Cd2SSe in P-4m2 was studied in SCAN, where its calculated band-gap energy equals 1.15 eV.

Within non-SCC DFTB (tight binding), c-BN ((111) plane strained biaxially by +0.5%) is found to have a calculated band-gap energy of 8.81 eV. In experiments on unstrained BN (cubic, F-43m), the band gap is 6.0 eV (uncertainty 0.5 eV, X-ray emission spectra).

Within LDA, a sheet of TlI in Cmcm (2 layers) is found to have a calculated band-gap energy of 2.13 eV. As measured, bulk TlI (Cmcm) has a band gap of 2.79 eV.

Within HSE06, Ga2Se5 in P-1 is found to have a calculated band-gap energy of 2.27 eV.

Within GFN1-xTB (tight binding), SiC in I-4m2 (+2% biaxial (001) strain at constant perpendicular cell length) is found to have a calculated band-gap energy of 0.00 eV. In the lab, unstrained SiC (6H, P63mc) shows a band gap of 3.0 eV (300 K).

KV2O4 in Pnma was studied in r²SCAN+U, where its calculated band-gap energy equals 0.00 eV.

cotunnite-type SrH2 was studied in HSE06, where its calculated band-gap energy equals 4.12 eV.

Within r²SCAN+rVV10, Ra2SrBr6 in P-6 is found to have a calculated band-gap energy of 4.48 eV.